Calculated properties

| formula | symmetry | system | functional | remark | result | experimental value |
|---|---|---|---|---|---|---|
| PbSeTeZn | P3m1 | - | HSE06@PBE | - | calculated minimum vertical band gap 1.565 eV | - |
| Be4S2Se3Zn | Imm2 | - | TASK | - | calculated minimum vertical band gap 3.685 eV | - |
| C8H5ClN4 | P-1 | at 3 GPa | HSE06+D3(BJ) | - | calculated minimum vertical band gap 3.637 eV | - |
| BrCd2ClF4Rb2 | I4mm | at 2 GPa | PBE0 | - | calculated minimum vertical band gap 5.090 eV | - |
| PtSe6SnTi | P3m1 | - | HSE12s | doubtful | calculated minimum vertical band gap 0.736 eV | - |
| Cl6CsInPb | P312 | +0.75% biaxial strain in the (0001) plane | PBEsol+D3(BJ) | - | calculated minimum vertical band gap 3.610 eV | - |
| Al2MgO6Ti | R3 | -2.4% uniaxial strain along [0001] | GW (G0W0 from HSE06) | - | calculated minimum vertical band gap 6.364 eV | - |
| Al6N5P | P31m | -2.4% biaxial strain in the (0001) plane | HSE | - | calculated minimum vertical band gap 4.528 eV | - |
| Pb5SrTe6 | C2/m | on the lattice of SrCa5Te6 | HSE | - | calculated minimum vertical band gap 1.468 eV | - |
| CdPbSe2 | P3m1 | - | rSCAN | - | calculated minimum vertical band gap 1.870 eV | - |
| C10H6S2 | P-1 | at 1 GPa | r2SCANh | - | calculated minimum vertical band gap 3.211 eV | - |
| As2Cd2CsRb | P4mm | - | MGGAC | - | calculated minimum vertical band gap 1.211 eV | - |
| LiRbSe | P4/nmm | - | HSE | - | calculated minimum vertical band gap 3.505 eV | - |
| Sn2PtSSe5 | P3m1 | at 4 GPa | HSE | - | calculated minimum vertical band gap 1.565 eV | - |
| germanium diselenide | I-42d | on the lattice of GeS2 | GAM | - | calculated minimum vertical band gap 1.851 eV | unstrained GeSe2 (P21/c): band gap 2.5 eV (crystalline) |
| Pb3SnTe4 | R-3m | - | GGA-PBEsol | - | calculated minimum vertical band gap 0.434 eV | - |
| (101) silver tetrabromomercurate surface | I-42m | 16.1 Å film | TASK | - | calculated minimum vertical band gap 2.278 eV | - |
| cubic spinel germanium nitride | - | +1% uniaxial strain along [001] | HSE | - | calculated minimum vertical band gap 3.431 eV; strain energy 0.950 meV per atom; uniaxial stress σ (positive in tension) 3.100 GPa | - |
| Cd5MgS2Te4 | P3m1 | at 6 GPa | WC | - | calculated minimum vertical band gap 0.155 eV | - |
| NbO6ScSr2 | C2/m | - | HISS | - | calculated minimum vertical band gap 5.348 eV | - |
| Cd2CsP2Rb | P-3m1 | - | GGA-PBEsol | - | calculated minimum vertical band gap 0.298 eV | - |
| Li2HfI6 | R-3 | - | DD-r2SCANH | - | calculated minimum vertical band gap 3.875 eV | - |
| zinc cyanamide | I-42d | - | HSE06@PBE | - | calculated minimum vertical band gap 5.297 eV | - |
| MgZn2Te3 | Imm2 | - | DD-r2SCANH | - | calculated minimum vertical band gap 2.892 eV | - |